Task: estimate the r2SCAN result for tetragonal Ga4Cu3PtSr2 (P-4m2).
Answer: formation energy per atom -0.46 eV atom⁻¹

Q: What does r2SCAN give for cubic InMn4CuSe8 (F-43m)?
A: The magnetisation μ0M is 0.60 T and the Fermi-level spin polarization is 99 %.